Calculated properties

1. rhombohedral Ba2 Eu1 O6 Ta1 [R-3]: r2SCAN and HSE06 max. polar LO freq. 690 1/cm
2. Ca2Au4AlSi3 [P-4m2]: r2SCAN Re(ε) at 633 nm -2.5, ε2 at 633 nm 11
3. triclinic In2 Mg1 S2 Se1 Te1 [P1]: SevenNet-0 (machine-learned potential) lowest optical phonon frequency at Γ (imaginary shown as negative) 61.87 1/cm
4. Ba2Sb2O2Se3 [C2/m]: HSE06+SOC undoped electrical conductivity over relaxation time at 900 K 0.0026 ×10¹⁸ per Ω m s
5. monoclinic Co2 Ge1 Sc2 [C2/c]: r2SCAN logarithmic derivative of the magnetic moment with respect to volume 2.90, bulk modulus 114 GPa
6. orthorhombic Bi2Se3 [Pnma], Bi-site vacancy (V_{Bi}), Wyckoff position 4c at (0.01, 0.25, 0.17): r2SCAN+rVV10 with HSE06 band edges zero-phonon line for hole capture in charge state +2 0.81 eV, classical barrier height Eb for nonradiative h⁺ capture at q = +2 0.02 eV
7. beta-La2WO6 [P212121], interstitial La, in the growth that favours it most: r2SCAN with HSE06 band edges (remark: further charges may be stable) formation energy in the +3 charge state with the Fermi level at the valence band maximum -7.22 eV, formation energy in the +2 charge state with the Fermi level at the valence band maximum -3.73 eV, formation energy in the +1 charge state with the Fermi level at the valence band maximum 0.25 eV, formation energy in the 0 charge state with the Fermi level at the valence band maximum 4.32 eV
8. CrB-type YSi [Cmcm], -3% uniaxial strain along [010]: CHGNet 0.3.0 (machine-learned potential) (remark: without LO-TO splitting) maximum zone-center phonon frequency (no LO-TO splitting) 237 1/cm
9. TiVFe2 [Fm-3m]: r2SCAN+SOC spin part of the magnetisation 0.29 T
10. tetragonal ordered SnTe0.8Se0.2 [I4/mmm]: r2SCAN+rVV10 −Re(ε)/Im(ε) at a wavelength of 633 nm 0.36, solar energy absorption of an opaque layer 32 %, visible light transmittance of a 10 nm film 11 %, hyperbolic bandwidth 0.00 eV, average interband contribution to Im(ε) in the 800–2500 nm range 42
11. tetragonal Bi4 Ga1 Sr4 [P42/nmc]: r2SCAN+rVV10 stiffness coefficient c11 51.1 GPa, stiffness coefficient c12 36.3 GPa, stiffness coefficient c13 16.5 GPa, stiffness coefficient c33 66.0 GPa, stiffness coefficient c44 9.6 GPa, stiffness coefficient c66 28.9 GPa
12. triclinic As1 P3 Si1 Sn1 Zn2 [P1]: LDA (remark: doubtful: it includes the strain energy of another functional's geometry) enthalpy of mixing ΔH_mix from the I-4 end members Zn2SnSiAs4 and Zn2SnSiP4 4.004 meV/atom
13. half-Heusler YNiSb(111) surface, terminated by Sb over Ni, from the bulk band edges: HSE06 CBM depth below vacuum 4.67 eV
14. LaCu2/AlGaSb2(001): r2SCAN with HSE06 band edges (remark: this method failed its lab check) n-type Schottky barrier height 0.15 eV, p-type Schottky barrier height 0.70 eV
15. trigonal Mg1 Nb1 O9 Ra3 Ta1 [P3m1]: r2SCAN shifted to the HSE06 gap refractive index extrapolated to infinite wavelength 2.08, high-frequency dielectric constant 4.33, index of refraction at 589 nm 2.13, optical anisotropy Δn in the long-wavelength limit 0.021, Δn at 589 nm 0.024, V-number 32
16. tetragonal F6 Fr2 W1 [I4/mmm]: r2SCAN+U shifted to the HSE06 gap refractive index extrapolated to infinite wavelength 1.56, high-frequency dielectric constant 2.44, index of refraction at 589 nm 1.58, optical anisotropy Δn in the long-wavelength limit 0.013, Δn at 589 nm 0.015, photon energy hν at the 1 per micron onset of direct absorption 6.54 eV